Simulation summary

Crystal & Space group & Case & Method & Isomeric shift of iridium referred to Ir metal [mm/s] \\
\hline
HfCoIrGa & F-43m & 193Ir Mössbauer spectrum & r2SCAN & 0.78 \\